Computed values

CaGa2Te4 (Cccm) by r2SCAN+rVV10 -> total magnetic moment per formula unit 0.00 μB
chromium vanadium oxide (CrVO₅) (Cc) by r2SCAN+U -> total magnetic moment 1.00 μB/formula unit
iridium ruthenium oxide (IrRuO₃) (Pm3̄m) by DFT (r2SCAN) (remark: doubtful: two programs disagree under PBEsol; another spin order may be lower) -> magnetic moment per formula unit 5.11 μB
RbSrMnBr5 (C2/c) by r2SCAN+U+rVV10 -> M_tot per f.u. 5.00 μ_B
yttrium nickel manganese oxide (Y₄NiMn₃O₁₂) (P1̄) by DFT (r2SCAN) -> net moment 13.0 μB/formula unit
SiO₂ (silicon dioxide) (P6₁) by DFT (r2SCAN) -> magnetic moment per formula unit 0.00 μB
copper iron iodide (CuFeI₄) (I4̄) by rev-vdW-DF2 (remark: not the ground state) -> net moment 4.93 μB/formula unit
calcium manganese gallium germanide (CaMn₃GaGe) (P6̄m2) by DFT (r2SCAN) -> magnetic moment 0.00 μB per formula unit
HFeO₂ (Pnma) by DFT (PBEsol) (remark: other calculations of this phase find no net moment) -> total spin moment 1.0 μB/formula unit
LiNi₆O₆F (I4/mmm) by PBE+U -> magnetic moment 0.00 μB per formula unit
MnZn (Pm-3m) by DFT (r2SCAN) (remark: other calculations of this phase find no net moment) -> total magnetic moment 3.73 μB per formula unit
Hf-Ni-Pd compound Hf₆NiPd₂ (I4/mcm) by DFT (PBE) -> magnetic moment 0.00 μB per formula unit
KCd2 (Imma) by DFT (r2SCAN) -> M_tot per f.u. 0.00 μ_B
scandium gallium oxide (Sc₃GaO) (Pm3̄m) by DFT (PBEsol) -> total magnetization 0.00 μB per formula unit
Ru2Ge3 (I4/mmm) by DFT (PBE) (remark: another spin order may be lower) -> M_tot per f.u. 1.01 μ_B
cesium sodium gallium bromide (Cs₂NaGaBr₆) (Fm3̄m) by r2SCAN+rVV10 -> net magnetic moment 0.00 μB per formula unit